DFT results

r2SCAN+rVV10 run on TiN (100)/1L-WS2 finished: work of adhesion W_adh for rigid separation = 0.620 J/m^2, interlayer spacing at the contact = 2.987 Å, WF of the contact = 2.891 eV, change in vacuum level upon adsorption of the 2D material = 1.092 eV
r2SCAN+rVV10 run on Sc (0001)/1L-InSe (remark: the sheet didn't stay whole) finished: work of adhesion W_adh for rigid separation = 6.730 J/m^2, interlayer spacing at the contact = 1.463 Å, WF of the contact = 3.606 eV, change in vacuum level upon adsorption of the 2D material = 1.465 eV
r2SCAN+rVV10 run on monolayer MoSe2 on Sb(0001) finished: work of adhesion W_adh for rigid separation = 0.266 J/m^2, interlayer spacing at the contact = 3.47 Å, WF of the contact = 4.23 eV, change in vacuum level upon adsorption of the 2D material = -0.0182 eV
r2SCAN+rVV10 run on In (101)/1L-BiOI finished: work of adhesion W_adh for rigid separation = 0.314 J/m^2, interlayer spacing at the contact = 3.533 Å, WF of the contact = 3.945 eV, change in vacuum level upon adsorption of the 2D material = 0.406 eV
r2SCAN+rVV10 run on Pb (100)/1L-MoTe2 finished: work of adhesion W_adh for rigid separation = 0.363 J/m^2, interlayer spacing at the contact = 3.462 Å, WF of the contact = 3.976 eV, change in vacuum level upon adsorption of the 2D material = 0.187 eV
r2SCAN+rVV10 run on 1T-TaSe2/1L-phosphorene finished: work of adhesion W_adh for rigid separation = 0.302 J/m^2, interlayer spacing at the contact = 3.414 Å, WF of the contact = 4.839 eV
r2SCAN+rVV10 run on monolayer Bi2Se3 on Zr(0001) (remark: the sheet didn't stay whole) finished: work of adhesion W_adh for rigid separation = 5.343 J/m^2, interlayer spacing at the contact = 1.956 Å, WF of the contact = 4.398 eV, change in vacuum level upon adsorption of the 2D material = 0.580 eV
r2SCAN+rVV10 run on monolayer PbI2 on HfTe2 finished: work of adhesion W_adh for rigid separation = 0.180 J/m^2, interlayer spacing at the contact = 3.714 Å, WF of the contact = 4.878 eV, change in vacuum level upon adsorption of the 2D material = -0.072 eV
r2SCAN+rVV10 run on monolayer MoSSe (S side down) on NbC(100) finished: work of adhesion W_adh for rigid separation = 0.788 J/m^2, interlayer spacing at the contact = 2.91 Å, WF of the contact = 3.75 eV, change in vacuum level upon adsorption of the 2D material = 0.121 eV
r2SCAN+rVV10 run on IrO2 (110)/1L-ZrS2 finished: work of adhesion W_adh for rigid separation = 0.389 J/m^2, interlayer spacing at the contact = 2.26 Å, WF of the contact = 6.04 eV, change in vacuum level upon adsorption of the 2D material = -0.135 eV
r2SCAN+rVV10 run on monolayer α-In2Se3 (octahedral In down) on NiTe2 finished: work of adhesion W_adh for rigid separation = 0.303 J/m^2, interlayer spacing at the contact = 3.321 Å, WF of the contact = 4.642 eV, change in vacuum level upon adsorption of the 2D material = -0.771 eV
r2SCAN+rVV10 run on Mo (110)/1L-SnSe2 (remark: the sheet didn't stay whole) finished: work of adhesion W_adh for rigid separation = 6.199 J/m^2, interlayer spacing at the contact = 1.948 Å, WF of the contact = 4.681 eV, change in vacuum level upon adsorption of the 2D material = 0.831 eV
r2SCAN+rVV10 run on Au (110)/1L-SnS finished: work of adhesion W_adh for rigid separation = 1.09 J/m^2, interlayer spacing at the contact = 2.45 Å, WF of the contact = 5.04 eV, change in vacuum level upon adsorption of the 2D material = -0.929 eV
r2SCAN+rVV10 run on Mg (10-10)/1L-WSe2 finished: work of adhesion W_adh for rigid separation = 0.439 J/m^2, interlayer spacing at the contact = 2.741 Å, WF of the contact = 3.733 eV
r2SCAN+rVV10 run on Bi (01-12)/1L-HfS2 finished: work of adhesion W_adh for rigid separation = 0.344 J/m^2, WF of the contact = 4.264 eV
r2SCAN+rVV10 run on ZrN (100)/1L-MoS2 finished: work of adhesion W_adh for rigid separation = 1.23 J/m^2, interlayer spacing at the contact = 2.85 Å, WF of the contact = 2.21 eV, change in vacuum level upon adsorption of the 2D material = 2.25 eV
r2SCAN+rVV10 run on Rh (100)/1L-arsenene (remark: the sheet didn't stay whole) finished: work of adhesion W_adh for rigid separation = 2.725 J/m^2, interlayer spacing at the contact = 2.027 Å, WF of the contact = 5.194 eV, change in vacuum level upon adsorption of the 2D material = -0.548 eV
r2SCAN+rVV10 run on In (001)/1L-PdSe2 (remark: the sheet didn't stay whole) finished: work of adhesion W_adh for rigid separation = 0.696 J/m^2, interlayer spacing at the contact = 2.59 Å, WF of the contact = 4.05 eV, change in vacuum level upon adsorption of the 2D material = 0.519 eV
r2SCAN+rVV10 run on Ti3C2Cl2/1L-GaSe finished: work of adhesion W_adh for rigid separation = 0.225 J/m^2, interlayer spacing at the contact = 3.46 Å, WF of the contact = 4.53 eV, change in vacuum level upon adsorption of the 2D material = 0.0527 eV
r2SCAN+rVV10 run on monolayer BiOBr on Bi(0001) finished: work of adhesion W_adh for rigid separation = 0.272 J/m^2, interlayer spacing at the contact = 3.10 Å, WF of the contact = 4.06 eV, change in vacuum level upon adsorption of the 2D material = 0.435 eV
r2SCAN+rVV10 run on Al (111)/1L-PtTe2 finished: work of adhesion W_adh for rigid separation = 0.758 J/m^2, interlayer spacing at the contact = 2.69 Å, WF of the contact = 4.09 eV, change in vacuum level upon adsorption of the 2D material = 0.410 eV
r2SCAN+rVV10 run on monolayer BiOI on Ni(111) finished: work of adhesion W_adh for rigid separation = 0.701 J/m^2, interlayer spacing at the contact = 2.51 Å, WF of the contact = 4.94 eV, change in vacuum level upon adsorption of the 2D material = -0.759 eV